DFT results

We ran r²SCAN on KIrIO6 (P312) and found that its ΔE_f is -0.82 eV/atom. We ran r²SCAN on TaNbO4 (I41/a) and found that its ΔE_f is -2.84 eV/atom. We ran r²SCAN on Mg2CdHgTe4 (Pm) and found that its ΔE_f is -0.64 eV/atom. We ran r2SCAN+U+rVV10 on TlCdFe2I8 (P1) and found that its ΔE_f is -0.42 eV/atom. When Na2Co2(C2O4)3·2H2O (P21/c) is calculated with r2SCAN+U+rVV10, the ΔE_f is -1.36 eV/atom. We ran MS-PBEl on Ba2ZnO2Br2 (C2/m) and found that its ΔE_f is -2.19 eV/atom. We ran PET-OMAD-S (machine-learned potential) on KTlS3 (Cmc21) and found that its ΔE_f is -0.53 eV/atom. We ran PBEsol on Sr2ZnO3 (Imm2) and found that its ΔE_f is -2.32 eV/atom.